At the DFT-r2SCAN level, cubic In$_{4}$Bi$_{3}$Sb [P-43m] shows a unit cell volume of 301.8 Å³, a number of atoms in the cell of 8 and a volume per atom of 37.72 Å³.
At the DFT-r2SCAN level, monoclinic Na$_{5}$Fe$_{3}$O$_{8}$ [C2/m] shows a unit-cell volume of 337.6 Å³ and a number of formula units Z of 2.
At the DFT-HSE06 level, monoclinic NaGaGe$_{2}$O$_{6}$ [C2/c] shows a cell volume (40 atoms) of 461.6 Å³.
At the r2SCAN+rVV10 level, NbFeNiAs [R3m] shows a unit-cell volume (hexagonal axes) of 159.2 Å³, a number of atoms in the cell of 12 and a volume per atom of 13.27 Å³.
At the PET-OMAD-S+D3(BJ) (machine-learned potential) level, tetragonal GeSi$_{7}$C$_{8}$ [P-4m2] shows a cell volume of 165.5 Å³ and a number of formula units Z of 1.
According to DFT-PBEsol, Mg₂CdZnTeSO₂ [Pm] has a unit cell volume of 148.2 Å³, a number of atoms in the cell of 8 and a volume per atom of 18.52 Å³.
According to DFT-HSE06, orthorhombic PbMg$_{2}$O$_{3}$ [Immm] has a conventional cell volume of 149.3 Å³ and a number of formula units Z of 2.
According to DFT-r2SCAN, cubic Ca$_{3}$Cu$_{4}$Ga$_{4}$ [I-43m] has a volume of the conventional unit cell (Z = 2) of 417.3 Å³.
According to DFT-PBE, rhombohedral CdSiN$_{2}$ [R3m] has a unit cell volume (hexagonal axes) of 149.9 Å³ and a number of formula units Z of 3.
At the DFT-PBEsol level, trigonal IrNi$_{7}$Ge$_{4}$ [P-3m1] shows a volume of the unit cell (Z = 1) of 140.9 Å³.
At the DFT-PBEsol level, cubic NbVRe$_{2}$ [Fm-3m] shows a volume of the unit cell (16 atoms) of 236.6 Å³.
According to DFT (LDA), tetragonal RuAg [P4/mmm] has a unit cell volume (2 atoms) of 29.13 Å³ and a volume per atom of 14.57 Å³.
At the r2SCAN+rVV10 level, tetragonal Tl$_{6}$SBr$_{4}$ [P4/mnc] shows a conventional cell volume of 693.9 Å³ and a number of atoms in the cell of 22.
According to DFT-PBE, hexagonal In$_{3}$V$_{3}$N$_{8}$ [P-6] has a cell volume of 213.8 Å³ and a number of formula units Z of 1.
According to vdW-DF-C09, TiAg6Al [Pmm2] has a cell volume V (8 atoms) of 131.4 Å³ and a volume per atom of 16.43 Å³.
At the DFT-r2SCAN level, tetragonal Ga$_{2}$Te$_{5}$ [I4/m] shows a unit cell volume (14 atoms) of 458.4 Å³.